First-principles data

BaMg5Sb4 [P-3m1], holes by HSE06 with spin–orbit coupling -> peak thermoelectric power factor per relaxation time at 300 K 3.1 ×10¹⁰ W/(m K² s), peak thermoelectric power factor per relaxation time at 600 K 9.1 ×10¹⁰ W/(m K² s)
Ge7Si9 [Pm], electrons by HSE06 with spin–orbit coupling -> maximum power factor divided by relaxation time at 300 K with a Seebeck coefficient magnitude of at least 100 μV/K 10 ×10¹⁰ W/(m K² s)
CsCuS4 [P2_12_12_1], n-type carriers by HSE06 with spin–orbit coupling -> peak thermoelectric power factor per relaxation time at 300 K 33 ×10¹⁰ W/(m K² s), peak thermoelectric power factor per relaxation time at 600 K 34 ×10¹⁰ W/(m K² s), peak thermoelectric power factor per relaxation time at 900 K 31 ×10¹⁰ W/(m K² s)
SrGeSe2 [Pmc2_1], holes by r2SCAN with spin–orbit coupling (remark: The undoped crystal's own electrons and holes change the coefficient by 10 μV/K or more up to 10¹⁸ per cm³ at 900 K, and the second set's often at heavier doping and lower temperature too. Those values hang on the gap, and on giving electrons and holes the same relaxation time. r2SCAN usually makes a gap too narrow. HSE06 gives these bands a gap of 1.07 eV) -> peak thermoelectric power factor per relaxation time at 300 K 11 ×10¹⁰ W/(m K² s), peak thermoelectric power factor per relaxation time at 600 K 35 ×10¹⁰ W/(m K² s), peak thermoelectric power factor per relaxation time at 900 K 55 ×10¹⁰ W/(m K² s)
CIPS (CuInP2S6) [Cc], holes by HSE06 with spin–orbit coupling -> peak thermoelectric power factor per relaxation time at 300 K 29 ×10¹⁰ W/(m K² s), peak thermoelectric power factor per relaxation time at 600 K 48 ×10¹⁰ W/(m K² s), peak thermoelectric power factor per relaxation time at 900 K 53 ×10¹⁰ W/(m K² s)
SiS2 [P21/c], holes by r2SCAN with spin–orbit coupling -> peak thermoelectric power factor per relaxation time at 300 K 20 ×10¹⁰ W/(m K² s), peak thermoelectric power factor per relaxation time at 600 K 32 ×10¹⁰ W/(m K² s), peak thermoelectric power factor per relaxation time at 900 K 36 ×10¹⁰ W/(m K² s)
BaSb2F12 [P-1], holes by HSE06 with spin–orbit coupling (remark: The holes are so heavy that they may hop rather than move in bands, which the calculation assumes) -> peak thermoelectric power factor per relaxation time at 300 K 6.1 ×10¹⁰ W/(m K² s)
ScAuSi [P-6m2], electrons by r2SCAN with spin–orbit coupling (remark: The undoped crystal's own electrons and holes change the coefficient by 10 μV/K or more up to 10²¹ per cm³ at 300 K, up to 10²¹ at 600 K and up to 10²¹ at 900 K, and the second set's often at heavier doping and lower temperature too. Those values, of which some even have their sign reversed, hang on the overlap, and on giving electrons and holes the same relaxation time. r2SCAN can close a real gap. HSE06 gives these bands no gap) -> peak thermoelectric power factor per relaxation time at 300 K 3.9 ×10¹⁰ W/(m K² s), peak thermoelectric power factor per relaxation time at 600 K 4.1 ×10¹⁰ W/(m K² s), peak thermoelectric power factor per relaxation time at 900 K 1.6 ×10¹⁰ W/(m K² s)
Ca2Ga2Se2S3 [P-3m1], n-type carriers by r2SCAN with spin–orbit coupling -> peak thermoelectric power factor per relaxation time at 300 K 2.4 ×10¹⁰ W/(m K² s), peak thermoelectric power factor per relaxation time at 600 K 5.9 ×10¹⁰ W/(m K² s), peak thermoelectric power factor per relaxation time at 900 K 9.2 ×10¹⁰ W/(m K² s)
Y2Si2O7 [P2_1/m], n-type carriers by HSE06 with spin–orbit coupling -> peak thermoelectric power factor per relaxation time at 300 K 2.8 ×10¹⁰ W/(m K² s), peak thermoelectric power factor per relaxation time at 600 K 7.8 ×10¹⁰ W/(m K² s), peak thermoelectric power factor per relaxation time at 900 K 13 ×10¹⁰ W/(m K² s)
Cs2AgTaS4 [Fddd], holes by r2SCAN with spin–orbit coupling -> peak thermoelectric power factor per relaxation time at 300 K 16 ×10¹⁰ W/(m K² s), peak thermoelectric power factor per relaxation time at 600 K 27 ×10¹⁰ W/(m K² s), peak thermoelectric power factor per relaxation time at 900 K 35 ×10¹⁰ W/(m K² s)
CuScTiS4 [Imma], n-type carriers by r2SCAN with spin–orbit coupling (remark: The undoped crystal's own electrons and holes change the coefficient by 10 μV/K or more up to 10²⁰ per cm³ at 300 K, up to 10²⁰ at 600 K and up to 10²¹ at 900 K, and the second set's often at heavier doping and lower temperature too. Those values, of which some even have their sign reversed, hang on the overlap, and on giving electrons and holes the same relaxation time. r2SCAN can close a real gap. HSE06 gives these bands a gap of 0.34 eV) -> peak thermoelectric power factor per relaxation time at 300 K 6.6 ×10¹⁰ W/(m K² s), peak thermoelectric power factor per relaxation time at 600 K 18 ×10¹⁰ W/(m K² s), peak thermoelectric power factor per relaxation time at 900 K 28 ×10¹⁰ W/(m K² s)
Y2MgTe4 [C2/m], holes by r2SCAN with spin–orbit coupling (remark: The undoped crystal's own electrons and holes change the coefficient by 10 μV/K or more up to 10¹⁸ per cm³ at 900 K, and the second set's often at heavier doping and lower temperature too. Those values hang on the gap, and on giving electrons and holes the same relaxation time. r2SCAN usually makes a gap too narrow. HSE06 gives these bands a gap of 1.25 eV) -> peak thermoelectric power factor per relaxation time at 300 K 5.8 ×10¹⁰ W/(m K² s), peak thermoelectric power factor per relaxation time at 600 K 18 ×10¹⁰ W/(m K² s), peak thermoelectric power factor per relaxation time at 900 K 31 ×10¹⁰ W/(m K² s)
BaCa2MgSi2O8 [P-3m1], n-type carriers by r2SCAN with spin–orbit coupling -> maximum power factor divided by relaxation time at 300 K with a Seebeck coefficient magnitude of at least 100 μV/K 2.8 ×10¹⁰ W/(m K² s), maximum power factor divided by relaxation time at 600 K with a Seebeck coefficient magnitude of at least 100 μV/K 8.0 ×10¹⁰ W/(m K² s), maximum power factor divided by relaxation time at 900 K with a Seebeck coefficient magnitude of at least 100 μV/K 22 ×10¹⁰ W/(m K² s)
Sr2Cu2ZnO2S2 [I4/mmm], n-type carriers by HSE06 with spin–orbit coupling -> peak thermoelectric power factor per relaxation time at 300 K 2.0 ×10¹⁰ W/(m K² s), peak thermoelectric power factor per relaxation time at 600 K 5.5 ×10¹⁰ W/(m K² s), peak thermoelectric power factor per relaxation time at 900 K 9.7 ×10¹⁰ W/(m K² s)
Y3BiO3 [C2/m], n-type carriers by r2SCAN with spin–orbit coupling (remark: The undoped crystal's own electrons and holes change the coefficient by 10 μV/K or more up to 10¹⁹ per cm³ at 600 K and up to 10²⁰ at 900 K, and the second set's often at heavier doping and lower temperature too. Those values, of which some even have their sign reversed, hang on the gap, and on giving electrons and holes the same relaxation time. r2SCAN usually makes a gap too narrow. HSE06 gives these bands a gap of 0.70 eV) -> peak thermoelectric power factor per relaxation time at 300 K 14 ×10¹⁰ W/(m K² s), peak thermoelectric power factor per relaxation time at 600 K 21 ×10¹⁰ W/(m K² s), peak thermoelectric power factor per relaxation time at 900 K 27 ×10¹⁰ W/(m K² s)